## Li2WO4 (R-3)
revPBE+D3 results
enthalpy of formation: -2.20 eV atom⁻¹
experiment: formation enthalpy = -1603.7 kJ/mol (hexagonal, 298 K)

## Th$_2$La$_2$O$_7$ (P-4m2, No. 115)
r2SCAN results
enthalpy of formation: -3.90 eV atom⁻¹

## SnCuZr$_4$C$_2$ (P-6m2, No. 187)
r2SCAN results
enthalpy of formation: -0.66 eV atom⁻¹

## Pd$_6$Sr$_2$Sb$_3$ (P-62m, No. 189)
r2SCAN results
enthalpy of formation: -0.70 eV atom⁻¹